SevenNet-0 (machine-learned potential) gives BaZn2GeSi (space group I4mm) a unit-cell volume of 217.2 Å³, a number of formula units Z of 2 and a volume per atom of 21.72 Å³. r2SCAN gives Mo4TcGeB2 (space group I4/mcm, No. 140) a unit-cell volume (Z = 4) of 405.4 Å³ and a volume per atom of 12.67 Å³. AM05 gives Ir5Ni (space group P4/mmm, No. 123) a unit-cell volume (6 atoms) of 80.37 Å³. r2SCAN gives Ti2GaN (space group P63/mmc) a unit-cell volume (Z = 2) of 103.2 Å³. PBEsol gives NiAg2Cu4 (space group R3m, No. 160) a unit-cell volume (hexagonal axes, 21 atoms) of 269.9 Å³. r2SCAN predicts that Y2ThNi2 (space group C2/m, No. 12) has a unit-cell volume (Z = 4) of 455.4 Å³ and a volume per atom of 22.77 Å³. PBEsol predicts that LaSn3P4 (space group Pm-3m, No. 221) has a unit-cell volume of 183.5 Å³ and a number of formula units Z of 1. PBEsol+U predicts that CaAg3Ga (space group I4mm) has a unit-cell volume of 202.6 Å³ and a number of formula units Z of 2. r2SCAN+rVV10 gives CsScTeSe (space group P63mc, No. 186) a unit-cell volume (8 atoms) of 255.8 Å³ and a volume per atom of 31.98 Å³. rigid-ion Morse (force field) predicts that Ba2Sc2O5 (space group P4/mmm, No. 123) has a unit-cell volume of 143.3 Å³, a number of formula units Z of 1 and a volume per atom of 15.92 Å³. r2SCAN gives TaNbN (space group P4/nmm, No. 129) a unit-cell volume (6 atoms) of 78.54 Å³. PBEsol gives hafnium germanate (space group Cmmm, No. 65) a unit-cell volume of 132.6 Å³ and a number of formula units Z of 2. r2SCAN+rVV10 predicts that niobium pentachloride (space group P21/c, No. 14) has a unit-cell volume (Z = 4) of 627.4 Å³. r2SCAN+U gives Ba2Ac2Mn4O11 (space group Cmmm) a unit-cell volume of 508.8 Å³ and a number of formula units Z of 2. PET-OMAD-S (machine-learned potential) gives Sr2Hf2Pb2As (space group Cc, No. 9) a unit-cell volume of 770.5 Å³, a number of formula units Z of 4 and a volume per atom of 27.52 Å³. r2SCAN predicts that MnGa2Ge (space group P42/mnm, No. 136) has a unit-cell volume (Z = 4) of 260.2 Å³. AM05 predicts that awaruite (Ni3Fe) has a unit-cell volume (4 atoms) of 42.24 Å³. PBEsol predicts that Cd5Mg2Te7 (space group R3m, No. 160) has a unit-cell volume (hexagonal axes) of 1431 Å³ and a number of atoms in the cell of 42. PBE+D4 gives H4MgZnO4 (space group C2/m, No. 12) a unit-cell volume (20 atoms) of 160.7 Å³ and a volume per atom of 8.033 Å³. r2SCAN+D4 predicts that As2Se3 (space group C2/m) has a unit-cell volume of 983.2 Å³ and a number of atoms in the cell of 40. r2SCAN gives Ca4Au5Si2 (space group P2/m) a unit-cell volume (Z = 1) of 245.4 Å³. HSEsol predicts that Ir4Ni4Pd (space group I4/mmm, No. 139) has a unit-cell volume of 228.1 Å³, a number of formula units Z of 2 and a volume per atom of 12.67 Å³. vdW-DF3-opt2 gives NaCaSb (space group P-62m, No. 189) a unit-cell volume (Z = 3) of 254.2 Å³. HSE06 gives Ga2BAs2O8(AsO4) (space group I-4, No. 82) a unit-cell volume (Z = 2) of 524.9 Å³. PBEsol gives Ni4Co2AuIn3 (space group Pm, No. 6) a unit-cell volume of 150.7 Å³ and a number of atoms in the cell of 10. r2SCAN gives ZrPtZn2 (space group F-43m, No. 216) a unit-cell volume (Z = 4) of 258.3 Å³. PBE gives hafnium monocarbide (space group P63/mmc, No. 194) a unit-cell volume of 59.47 Å³, a number of atoms in the cell of 4 and a volume per atom of 14.87 Å³. SevenNet-0 (machine-learned potential) gives MgNiGa5 (space group P4/mmm, No. 123) a unit-cell volume (Z = 1) of 119.0 Å³ and a volume per atom of 17.01 Å³. PBEsol predicts that NaLi2P (space group R3m, No. 160) has a unit-cell volume (hexagonal axes, 12 atoms) of 230.0 Å³. PBEsol gives Ca2AlSb (space group Amm2, No. 38) a unit-cell volume of 222.1 Å³, a number of formula units Z of 2 and a volume per atom of 27.77 Å³. r2SCAN predicts that Sc3Os3Cu2Be (space group C2/m) has a unit-cell volume (36 atoms) of 553.7 Å³. MACE-MPA-0 (machine-learned potential) gives Ag6PbO5 (space group I4mm, No. 107) a unit-cell volume (Z = 2) of 404.3 Å³.